Calculated properties

Task: estimate the r2SCAN result for the (1 0 3) ThCr2Si2-type Co2SmP2 surface.
Answer: WF 3.77 eV

Task: estimate the MACE-MPA-0 (machine-learned potential) result for Mg1 O5 Sr4 [I4/mmm, tetragonal].
Answer: ΔE$_{f}$ -2.72 eV/atom

Q: What does r²SCAN+rVV10 give for Ca1 P1 Sb1 Sr1 Zn1 [Cmc2$_{1}$, orthorhombic] (T = 300 K)?
A: The median velocity of phonons carrying heat along the worst-conducting direction is 1.9 km s⁻¹ and the median τ of heat-carrying phonons along the direction of lowest κ is 18 ps.

Task: estimate the r2SCAN result for Y2Ni3B6 [Cmmm].
Answer: net magnetic moment μ 0.05 μB per atom

Q: What does r2SCAN give for copper germanide [I4/mmm, tetragonal]?
A: The L* value is 84, the a* coordinate in CIELAB color space is 9, the CIELAB yellow-blue coordinate b* is 6 and the chroma in the CIE L*a*b* colour space is 11.

Q: What does r2SCAN give for Al4 Ba2 Cu1 Ir1 [Amm2, orthorhombic]?
A: The Cu–Al nearest-neighbor distance is 2.50 Å, the Ir–Al nearest-neighbor distance is 2.53 Å, the Ba–Ir nearest-neighbor distance is 3.22 Å and the Ba–Cu nearest-neighbor distance is 3.30 Å.

Q: What does optB88-vdW give for Al1 As2 Ga1 [C2/m, monoclinic]?
A: The theoretical lowest direct band-gap energy E$_{dir}$ is 0.492 eV.

Task: estimate the r2SCAN result for Rh1 Ti2 [I4/mmm, tetragonal] ((001) plane strained biaxially by -2.4%).
Answer: lowest zone-center optical phonon frequency (negative if imaginary) 181.1 cm⁻¹

Task: estimate the r²SCAN+rVV10 result for Ge3TeSe2 [P3m1].
Answer: convex hull distance ΔE$_{hull}$ 55 meV per atom, cohesive energy 3.48 eV/atom, mass per unit volume 5.75 g/cm^3 and formation energy E$_{f}$ calculated with spin–orbit coupling (SOC) -0.125 eV/atom

Q: What does r²SCAN+rVV10 give for plutonium triiodide [Cmcm, orthorhombic]?
A: The average Bader charge of Pu is 1.75 e and the average Bader charge of I is -0.58 e.

Task: estimate the SCAN result for MgHf3As4 [Pm-3m].
Answer: atomic volume 19.5 Å^3/atom

Task: estimate the r2SCAN result for C2 Ga1 Ge1 Sc4 [P-6m2, hexagonal].
Answer: reflectance at a wavelength of 450 nm 41 %, reflectance at a wavelength of 550 nm 51 %, reflectance at a wavelength of 633 nm 57 % and reflectance at a wavelength of 650 nm 57 %

Task: estimate the r2SCAN result for Au1 Ca1 Si3 Y1 [Fmmm, orthorhombic].
Answer: ΔE$_{f}$ -0.76 eV/atom

Q: What does HSE06 give for Ag1 Ba3 Bi1 O6 [R-3c, rhombohedral]?
A: The electronic dielectric constant is 4.06, the index of refraction is 2.02, the birefringence magnitude is 0.082, the reflectance R (hν < E$_{g}$) is 0.113 and the electronic polarizability volume is 23.2 Å³ per formula unit.

Task: estimate the r2SCAN result for gasparite-(La) (lanthanum arsenate).
Answer: pressure derivative of the band gap 37.7 meV/GPa, theoretical hydrostatic deformation potential of the gap (dE_g/dlnV) -3.98 eV, theoretical direct band gap deformation potential ∂E$_{g}$,dir/∂ln V -4.89 eV and modulus of hydrostatic compression 106 GPa

Q: What does r²SCAN+rVV10 give for Al2 As4 Eu3 [C2/c, monoclinic]?
A: The elastic constant C$_{11}$ is 108 GPa, the elastic constant C$_{12}$ is 25.4 GPa, the elastic constant C$_{13}$ is 34.2 GPa, the elastic constant C$_{22}$ is 130 GPa, the elastic constant C$_{23}$ is 24.8 GPa and the elastic constant C$_{33}$ is 84.7 GPa.

Task: estimate the r2SCAN result for Ba1 Se2 Tl2 [R-3m, rhombohedral].
Answer: net magnetic moment μ 0.00 μB per atom

Q: What does r²SCAN+rVV10 give for Al2 Fe1 Ni1 S5 [Pnma, orthorhombic]?
A: The ΔE$_{f}$ is -0.89 eV/atom.

Q: What does r²SCAN+rVV10 give for Be3 P4 Sb2 [R-3m, rhombohedral]?
A: The atomic volume is 17.6 Å^3/atom.

Task: estimate the sX-LDA result for zinc blende beryllium sulfide ((110) plane strained biaxially by -1%).
Answer: atomic volume 13.7 Å^3/atom

Task: estimate the HSE12s+SOC result for Pb incorporated on the Sn sublattice (Pb$_\text{Sn}$) in Cu1 S4 Sb1 Sn1 [Imma, orthorhombic] (substituted fraction x = 1/4).
Answer: average DOS within approximately ±0.4 eV of the Fermi level 0.259 states/eV per atom

Task: estimate the r2SCAN result for Ga1 Zn3 Zr3 [Imm2, orthorhombic].
Answer: modulus of rigidity (G) 69.5 GPa, E 173 GPa, Poisson's ratio 0.25, mass per unit volume 7.05 g/cm^3, modulus of hydrostatic compression 113 GPa and elastic anisotropy index Aᵁ 0.35

Task: estimate the r2SCAN result for Ba1 Ga4 O7 [Pmn2$_{1}$, orthorhombic] (remark: signs depend on the cell's orientation).
Answer: piezoelectric tensor component e$_{15}$ 0.27 C/m², piezoelectric tensor component e$_{24}$ 0.49 C/m², piezoelectric tensor component e$_{31}$ 0.39 C/m², piezoelectric tensor component e$_{32}$ 0.23 C/m² and piezoelectric tensor component e$_{33}$ 2.09 C/m²

Q: What does r2SCAN give for N6 Pu1 Th3 [P-1, triclinic]?
A: The theoretical band gap E$_{g}$ is 0.85 eV.

Q: What does r2SCAN give for Ag1 Y2 [Pnma, orthorhombic]?
A: The average Bader volume of Y is 20.3 Å3 and the average Bader volume of Ag is 40.9 Å3.

Task: estimate the r2SCAN result for Cu1 In3 La4 [Pmm2, orthorhombic].
Answer: lowest zone-center optical phonon frequency (negative if imaginary) 26.36 cm⁻¹

Q: What does r²SCAN+SOC give for electrons in La2CuAlS5 [Cmc21]?
A: The thermopower S with 1e+18 carriers/cm³ at 300 K is -485 uV/K, the thermopower S with 1e+19 carriers/cm³ at 300 K is -290 uV/K, the thermopower S with 1e+20 carriers/cm³ at 300 K is -117 uV/K and the thermopower S with 1e+21 carriers/cm³ at 300 K is -25 uV/K.

Q: What does r²SCAN+rVV10 give for Cl2 Sr2 Te5 [Cmcm, orthorhombic]?
A: The net magnetic moment μ is 0.00 μB per atom.

Q: What does RPA@r²SCAN give for WC-type ZrSe?
A: The ΔE$_{f}$ is -1.56 eV/atom.

Q: What does r2SCAN give for α-B2O3 [P3121] (-1.5% uniaxial strain along [0001])?
A: The theoretical lowest direct band-gap energy E$_{dir}$ is 7.633 eV.

Task: estimate the r²SCAN+U shifted to the HSE06 gap result for F6 Fe4 O1 [P-1, triclinic].
Answer: static index of refraction (electronic only) 1.66, electronic dielectric constant 2.75, index of refraction at 589 nm 1.68, optical birefringence (λ → ∞) 0.017, double refraction for 589 nm light 0.018 and Abbe coefficient 41

Q: What does RPA+ on HSE06's orbitals give for B interstitial migration in rhombohedral lanthanum aluminate (charge state +3) (remark: this method missed its lab check)?
A: The energy barrier for diffusion within the (0 0 1) plane is 1.66 eV.